{"compound": "rock-salt YSe", "space_group": "Fm-3m", "method": "PET-OMat-S (machine-learned potential)", "cell volume (Z = 4) [Å³]": 192.0}
{"compound": "Nb3B2", "space_group": "P4/mbm", "method": "PET-MAD-S 1.6 (machine-learned potential)", "unit-cell volume (Z = 2) [Å³]": 127.2}